Calculated properties

1. RbK₂ZrF₇ [Cm]: DFT (r2SCAN) NN Zr–F separation 2.07 angstrom, NN K–F separation 2.59 angstrom, NN Rb–F separation 2.72 angstrom
2. PtS₂Cl₆ [P1̄]: r²SCAN+rVV10 hull distance 61 meV per atom, cohesive energy E_c 2.70 eV/atom, density 3.53 g/cm^3, heat of formation with spin-orbit effects included -0.450 eV/atom
3. MgGaAlS₄ [Imma]: r²SCAN shifted to the HSE06 gap n_a(589 nm) 2.58, refractive index n_b at 589 nm 2.53, n (E ∥ c, λ = 589 nm) 2.57
4. Li₄Sr₃Si₂N₆ [C2/m]: DFT (r2SCAN) m*_DOS (electrons) 1.3 m_0, N_c at 300 K 3.9e+19 per cm³, CB1–CB2 separation 0.90 eV, m_h 0.92 m_0, effective hole mass for density of states calculations 2.3 m_0, effective density of states for holes at T = 300 K 8.7e+19 per cm³
5. Mg₃Hf₂NbN₆ [C2/m]: DFT (r2SCAN) K_0 205 GPa
6. Ta₂NiPd₉ [P4/mmm]: DFT (r2SCAN) magnitude of e²qQ/h at the Ni site 33.6 MHz, highest ν_NQR(Ni) 16.8 MHz
7. GaTaO4 [Cmmm]: DFT (LDA) conduction-band effective mass 0.59 m_0
8. LaNiCuGa(112̄0) slab [R3m], 6.3-Å-thick slab: r²SCAN+rVV10 γ_surf 1.45 J/m2